At the DFT-LDA level, NiGa2O4 (nickel gallate) in P-3m1, No. 164 (remark: another spin order may be lower) shows a net magnetic moment per f.u. of 1.92 μ_B. According to r2SCAN meta-GGA, TiCoP in Pnma has a magnetic moment of 0.00 μB per formula unit. According to r2SCAN meta-GGA, NbFeRh2 in P4/mmm, No. 123 has a total magnetic moment per formula unit of 2.66 μB. At the r2SCAN meta-GGA level, FePdAs in P21/m, No. 11 shows a total magnetic moment of 0.00 μB/formula unit. According to r2SCAN meta-GGA, Li7TaO6 in P1 has a net magnetic moment of 0.00 μB per formula unit. According to r2SCAN meta-GGA, CsTe3I in P21, No. 4 has a magnetic moment per formula unit of 0.00 μB. According to r2SCAN meta-GGA, Zr4TiC5 in R-3m, No. 166 has a total magnetic moment of 0.00 μB/formula unit. According to r²SCANh, Sr3H2(BH4)2F2 in C2/m has a total spin moment per formula unit of 0.00 μB. At the PBE+U level, AgVOF4 in P21/c shows a magnetic moment of 0.00 μB per formula unit. At the r2SCAN meta-GGA level, Ag3CuF6 in P4/mnc shows a magnetic moment per formula unit of 0.00 μB. At the r2SCAN meta-GGA level, RbLiSiF6 in F-43m, No. 216 shows a total spin moment of 0.00 μB per formula unit. At the r²SCAN+rVV10 level, Gd4IrTe3 in P21/m, No. 11 shows a net magnetic moment of 14.94 μB per formula unit. At the r2SCAN meta-GGA level, Cs2SnO3 (cesium stannate) in Cmc21, No. 36 shows a net magnetic moment per f.u. of 0.00 μ_B. According to r2SCAN meta-GGA, Ti2NbPt6 in Immm, No. 71 has a total spin moment of 0.00 μB/formula unit. According to r2SCAN meta-GGA, Zr3GaN in Cmcm, No. 63 has a net magnetic moment of 0.00 μB per formula unit. At the LAK level, La2RuAlO6 in Fm-3m, No. 225 (remark: another spin order may be lower) shows a net magnetic moment of 1.00 μB per formula unit.